Calculations on Ta₂V₂Cr₇WMo₄ [I4̄2m] with DFT (PBEsol) yield a formation energy of 0.0 eV per atom.